Calculated properties

| Crystal | Space group | Method | Result |
|---|---|---|---|
| CaIrSiO₆ | P3̄1c | r2SCAN meta-GGA | electrons per atom (filled shells, Ir 5d) 6.1; band centre from the valence band top (filled shells, Ir 5d) -4.78 eV; electrons per atom (filled shells, Si 3p) 0.8; band centre from the valence band top (filled shells, Si 3p) -5.47 eV; electrons per atom (filled shells, O 2p) 5.0; band centre from the valence band top (filled shells, O 2p) -3.39 eV |
| C₉H₇N₅ | P1̄ | r²SCAN+rVV10 | elastic constant (C44) 6.2 GPa; elastic constant (C55) 7.8 GPa; elastic constant (C66) 6.4 GPa; elastic constant (C14) 0.2 GPa; elastic constant (C15) 1.8 GPa; elastic constant (C16) -1.1 GPa |
| Y₃Ir₂In₃ | P6̄2m | PBEsol with spin–orbit coupling | plasma energy 3.4 eV; root mean square Fermi speed 0.39 ×10⁶ m/s; states of both spins at Fermi level 0.64 per eV per atom; electron phonon coupling lambda 0.57; transport electron phonon coupling 0.67; phonon energy below which half of the transport coupling lies 9.4 meV |
| BaCu₂In | R3̄m | r2SCAN meta-GGA | reflectance (450 nm) 35 %; reflectance (550 nm) 55 %; reflectance (633 nm) 65 %; reflectance (650 nm) 65 % |